First-principles data

AlFeGa [Pmmm, no. 47] | MACE-MPA-0 (machine-learned potential) | cell volume: 45.63 Å³ | number of atoms in the cell: 3 | volume per atom: 15.21 Å³
ZrPd8 [I4/mmm] | EAM (force field) | unit-cell volume (18 atoms): 283.1 Å³ | volume per atom: 15.73 Å³
hexagonal CdTe | PET-OMat-S (machine-learned potential) | volume of the unit cell: 145.5 Å³ | number of atoms in the cell: 4 | volume per atom: 36.37 Å³
Rh2O3(II)-type Al2O3 | rigid-ion Morse (force field) | unit-cell volume: 163.7 Å³ | number of atoms in the cell: 20
Al4BP5 [R3m, no. 160] | PET-OMAD-S (machine-learned potential) | volume of the conventional unit cell (hexagonal axes, Z = 3): 559.8 Å³
CuGaMg2Se4 [Fmm2, no. 42] | r2SCAN meta-GGA | cell volume: 767.4 Å³ | number of atoms in the cell: 32
As2Ca4Cd2Se3 [P-3m1, no. 164] | r2SCAN+rVV10 | unit cell volume: 275.1 Å³ | number of formula units Z: 1 | volume per atom: 25.01 Å³
GaS4V [Cmmm, no. 65] | PET-MAD-S 1.6 (machine-learned potential) | unit-cell volume (12 atoms): 226.3 Å³
Al7GaN4Sb4 [R3m, no. 160] | HSE06 hybrid DFT | cell volume V (hexagonal axes): 840.7 Å³ | number of formula units Z: 3
B4Fe3Mn [Pmm2, no. 25] | PET-OMat-S (machine-learned potential) | cell volume (Z = 1): 64.52 Å³
Sc4NS [C2/m] | DFT (PBEsol) | unit cell volume: 214.1 Å³ | number of atoms in the cell: 12
GaAl3AsP3 [P3m1] | r2SCAN+SOC | unit cell volume: 168.6 Å³ | number of formula units Z: 1